First-principles data

HSE gives BaI2 (space group Pa-3, #205) a total spin moment per formula unit of 0.00 μB.